Computed values

r²SCAN predicts that a neutral Cd vacancy in Cs4Cd6S9 (P-1) has a change in total cell magnetization due to one vacancy of 0.00 μ_B.

r²SCAN predicts that a neutral Pt vacancy in Pt5Ga3 (Pbam) has a change in total cell magnetization due to one vacancy of 0.00 μ_B.

r²SCAN gives V(Bi)^0 in perovskite BiSrO3 a change in total cell magnetization due to one vacancy of 0.00 μ_B.

r2SCAN+rVV10 gives a neutral N vacancy in EuMg2Al2N4 (Cm) a change in total cell magnetization due to one vacancy of 1 μ_B.

HSE predicts that V(O)^0 in KTP-type KSnO5As has a change in total cell magnetization due to one vacancy of 0.00 μ_B.

r²SCAN predicts that V(N)^0 in Zr5C4N (R-3m) has a change in total cell magnetization due to one vacancy of 0.00 μ_B.

r²SCAN gives a neutral Mn vacancy in MnV2S3 (Immm) a change in total cell magnetization due to one vacancy of 5 μ_B.

r²SCAN predicts that a neutral Ga vacancy in PtZnGa (P42/mmc) has a change in total cell magnetization due to one vacancy of 0.00 μ_B.

r²SCAN predicts that V(O)^0 in In2Zn4O7 (P6_3/mmc) has a change in total cell magnetization due to one vacancy of 0.00 μ_B.

r²SCAN predicts that V(N)^0 in Th3AsN3 (P4_2/mnm) has a change in total cell magnetization due to one vacancy of 1 μ_B.